Calculated properties

r²SCAN predicts that Mn6Ru2Zn in I4/mmm has a volume of the unit cell of 249.7 Å³ and a number of formula units Z of 2.
r²SCAN predicts that NiPt8Cu2 in C2/m has a volume of the unit cell of 315.7 Å³, a number of formula units Z of 2 and a volume per atom of 14.35 Å³.
r²SCAN gives Zn5S2SeTe2 in Cm a volume of the unit cell (20 atoms) of 470.4 Å³.
r²SCAN gives Zr2H3S2 in R3m a volume of the unit cell (hexagonal axes, Z = 3) of 255.8 Å³.
r2SCAN+rVV10 predicts that SiTe2 in I4_1/a has a volume of the unit cell (Z = 16) of 1927 Å³.
GGA-PBEsol predicts that MnCrB8 in P2/m has a volume of the unit cell of 71.62 Å³ and a number of atoms in the cell of 10.
MACE-MPA-0 (machine-learned potential) gives ordered Hf0.5Zr0.5O2 in R-3m a volume of the unit cell (hexagonal axes) of 200.9 Å³, a number of atoms in the cell of 18 and a volume per atom of 11.16 Å³.
MS1 gives ordered Sn0.5Ge0.5S2 in I-4 a volume of the unit cell (12 atoms) of 329.4 Å³.
GGA-PBEsol gives Ti3CrN4 in R-3m a volume of the unit cell (hexagonal axes, Z = 3) of 217.7 Å³.
r²SCAN predicts that SiO2 in F-43m has a volume of the unit cell of 1440 Å³, a number of formula units Z of 20 and a volume per atom of 24.00 Å³.
LDA gives GaAl2N3 in P6_3mc a volume of the unit cell (12 atoms) of 126.6 Å³ and a volume per atom of 10.55 Å³.
PET-OMat-S (machine-learned potential) gives L12 Fe3Pd a volume of the unit cell (Z = 1) of 51.71 Å³.